Computed values

[HSE06+D3(BJ)] Ga2S5 in C2/m: volume of the unit cell = 283.8 Å³, number of atoms in the cell = 14, volume per atom = 20.27 Å³
[r2SCAN] KRbSn2SO2 in C2/m: unit cell volume (14 atoms) = 370.7 Å³, volume per atom = 26.48 Å³
[r2SCAN] YAgScGaO5 in P31m: unit cell volume = 355.1 Å³, number of atoms in the cell = 27
[PBE] 3C-SiC in F-43m: unit cell volume (Z = 4) = 84.40 Å³
[r2SCAN] CaH(NH2) in P21/c: cell volume V = 239.4 Å³, number of atoms in the cell = 20
[r²SCAN+rVV10] CsLi3Ba4As3 in P-6m2: cell volume = 1191 Å³, number of formula units Z = 3
[r2SCAN] SrPd2In in Pmma: unit cell volume = 182.7 Å³, number of formula units Z = 2
[HSE06] RbInH in R-3m: volume of the conventional unit cell (hexagonal axes, 18 atoms) = 519.3 Å³, volume per atom = 28.85 Å³
[r²SCAN+rVV10] ZnCrTiSe3S in P4_1: volume of the conventional unit cell (Z = 4) = 572.3 Å³
[PBEsol] Co7Cu2Ag in Amm2: volume of the unit cell (Z = 2) = 224.7 Å³
[r2SCAN] RuNbO4 in Cmmm: unit cell volume = 135.2 Å³, number of formula units Z = 2
[vdW-DF3-opt1] Ag2LiPO4 in I-4: conventional cell volume = 194.6 Å³, number of formula units Z = 2
[MEAM (force field)] hcp nickel: unit cell volume (2 atoms) = 21.87 Å³
[MACE-MPA-0 (machine-learned potential)] Cr2Rh5 in C2/c: cell volume V = 377.9 Å³, number of formula units Z = 4
[r2SCAN] LiIrH8 in P4_2/n: cell volume = 175.2 Å³, number of formula units Z = 2, volume per atom = 8.760 Å³
[rigid-ion Morse (force field)] TiO2 (titanium(IV) oxide) in P4_12_12: volume of the conventional unit cell (Z = 4) = 279.3 Å³
[PBEsol] RbSrMgIn in F-43m: cell volume (Z = 4) = 586.8 Å³, volume per atom = 36.67 Å³
[r2SCAN] La2TeO6 in P21: cell volume = 835.4 Å³, number of formula units Z = 6, volume per atom = 15.47 Å³
[PET-OMAD-S (machine-learned potential)] wurtzite-derived magnesium germanium nitride: conventional cell volume = 188.7 Å³, number of formula units Z = 4
[N12] Pd4Zn3Al in I4/mmm: unit cell volume = 224.0 Å³, number of formula units Z = 2, volume per atom = 14.00 Å³
[r²SCAN+rVV10] TiS2 (titanium disulphide) in R-3m: conventional cell volume (hexagonal axes) = 1562 Å³, number of atoms in the cell = 81
[SevenNet-l3i5 (machine-learned potential)] SrAl2SnO6 in I-42m: volume of the conventional unit cell = 212.2 Å³, number of formula units Z = 2
[PBE] YIrGe in P-6m2: unit-cell volume (Z = 1) = 59.73 Å³
[r²SCAN+rVV10] RbNaRu3As3 in P4mm: cell volume V (Z = 2) = 338.2 Å³
[PBEsol] AlAsSSe3 in P1: unit cell volume = 151.6 Å³, number of formula units Z = 1, volume per atom = 25.27 Å³
[PBEsol] Fe2Ni2AsP in R-3m: conventional cell volume (hexagonal axes) = 218.4 Å³, number of formula units Z = 3
[r2SCAN] Ge3C in R-3m: cell volume (hexagonal axes) = 421.2 Å³, number of atoms in the cell = 24
[SevenNet-l3i5 (machine-learned potential)] Fe4CoGa5 in P4/mmm: volume of the unit cell = 122.7 Å³, number of atoms in the cell = 10
[r²SCAN+rVV10] Sc2NiGe in P2_1/m: volume of the unit cell = 142.6 Å³, number of formula units Z = 2
[r2SCAN] MoIr3Pt4 in I4/mmm: unit cell volume = 238.6 Å³, number of atoms in the cell = 16
[r2SCAN] In2SiO5 in Cmcm: conventional cell volume = 387.5 Å³, number of formula units Z = 4
[PBEsol+D3(BJ)] cubic perovskite potassium cadmium trifluoride: unit cell volume (5 atoms) = 82.57 Å³